First-principles data

[PBEsol+DMFT] cubic RhGaSb (rhodium gallium antimonide) (F-43m, No. 216), (110) surface plane, 4.3 Å film: electronic specific heat coefficient Cel/T = 5.574 mJ/(mol K²)